Compound; Symmetry; Functional; Result
Co6Rh; C2/m; MACE-MPA-0 (machine-learned potential); cell volume V (14 atoms) 161.7 Å³
MnNb7; I4/mmm; HSEsol; "cell volume V 264.5 Å³; number of formula units Z 2; volume per atom 16.53 Å³"
Pb4HgS5; I4; r2SCAN; "cell volume V 515.3 Å³; number of formula units Z 2"
VS2; P-3m1; PBE+D3(BJ); "cell volume V 47.84 Å³; number of formula units Z 1"
MnNaP; P4/nmm; PBE; "cell volume V 99.88 Å³; number of formula units Z 2"
SbS2; C2/m; r²SCAN+D3(BJ); "cell volume V 570.6 Å³; number of atoms in the cell 24"
C8H7CuO2S; Pc; r²SCAN+rVV10; "cell volume V 375.1 Å³; number of atoms in the cell 38; volume per atom 9.870 Å³"
SrAl2ZrO6; R32; PBE; "cell volume V (hexagonal axes) 313.8 Å³; number of atoms in the cell 30; volume per atom 10.46 Å³"